{"formula": "orthorhombic CaNiCrO(PO₄)₂", "sg": "No. 62", "xc": "r2SCAN+U", "bulk modulus [GPa]": 98}